Simulation summary

PBEsol run on Ir2Bi5O12 (C2/m) finished: cell volume (Z = 2) = 546.2 Å³
r²SCAN run on Li7TlAg32F40 (P4) finished: cell volume (Z = 1) = 1053 Å³, volume per atom = 13.16 Å³
PET-OMat-S (machine-learned potential) run on Y2Mg3Si2 (C2/m) finished: cell volume (Z = 2) = 308.1 Å³, volume per atom = 22.01 Å³
LDA run on HfZrZn2 (Fm-3m) finished: cell volume = 267.7 Å³, number of formula units Z = 4, volume per atom = 16.73 Å³
PBE run on Al2B2N3Sb (Amm2) finished: cell volume (16 atoms) = 234.4 Å³
vdW-DF2 run on Zr4Ti2NbBi (Amm2) finished: cell volume = 364.9 Å³, number of atoms in the cell = 16, volume per atom = 22.80 Å³
PBE run on InGaSe3 (R-3c) finished: cell volume (hexagonal axes, Z = 6) = 737.4 Å³
r²SCAN+rVV10 run on CaUI6 (C2/c) finished: cell volume (Z = 4) = 1394 Å³
r²SCAN run on Sr2MnRhO6 (P21/c) finished: cell volume = 230.8 Å³, number of atoms in the cell = 20, volume per atom = 11.54 Å³
r²SCAN+rVV10 run on lithium hydroxide (P4/nmm) finished: cell volume (6 atoms) = 51.00 Å³
PBEsol run on MgScRh (I4mm) finished: cell volume = 108.5 Å³, number of atoms in the cell = 6
PBEsol run on CuAl3 (P4/mmm) finished: cell volume (Z = 1) = 58.86 Å³
r²SCAN+rVV10 run on Ba2AgAlSi2 (P-4m2) finished: cell volume = 154.7 Å³, number of atoms in the cell = 6
rigid-ion Morse (force field) run on barium aluminate (P6322) finished: cell volume (14 atoms) = 206.7 Å³
SevenNet-l3i5 (machine-learned potential) run on Cd3PAs (P-6m2) finished: cell volume = 129.9 Å³, number of formula units Z = 1, volume per atom = 25.99 Å³
N12 run on LiBa2AgAs2 (P-6m2) finished: cell volume (Z = 1) = 160.1 Å³, volume per atom = 26.68 Å³
MACE-MPA-0 (machine-learned potential) run on MnVP2 (P-3m1) finished: cell volume (4 atoms) = 50.78 Å³
r²SCAN run on Ba2Nb2O5 (I4/mmm) finished: cell volume = 833.2 Å³, number of formula units Z = 6
HSE06 run on SnGeO4 (Pmmm) finished: cell volume = 128.5 Å³, number of atoms in the cell = 12
r²SCAN run on TaRuP (P-62m) finished: cell volume = 126.5 Å³, number of formula units Z = 3
LDA run on α-germanium monosulfide finished: cell volume (8 atoms) = 150.7 Å³
r²SCAN run on TiMnSb (F-43m) finished: cell volume = 237.4 Å³, number of atoms in the cell = 12, volume per atom = 19.78 Å³
PBE run on MnCoSn2O6 (R3) (remark: not the ground state) finished: cell volume (hexagonal axes) = 358.1 Å³, number of formula units Z = 3
LAK run on magnesium telluride (Fm-3m) finished: cell volume (Z = 4) = 216.7 Å³, volume per atom = 27.09 Å³